Simulation summary

We ran r2SCAN+rVV10 and r2SCAN on ordered Mg$_{0.5}$Cd$_{0.5}$Se (space group P3m1) and found that its mean longitudinal polar phonon is 31 meV.
We ran r2SCAN+rVV10 and r2SCAN on Ca$_{3}$Sb$_{2}$Te$_{2}$S$_{4}$ (space group R$\bar{3}$m) and found that its mean longitudinal polar phonon is 25 meV.
When Ga$_{2}$S$_{3}$ (space group Imm2) is calculated with DFT (r2SCAN), the mean longitudinal polar phonon is 36 meV.
When Ba2ZnSb2 (space group Ibam) is calculated with r2SCAN+rVV10 and r2SCAN, the mean longitudinal polar phonon is 17 meV.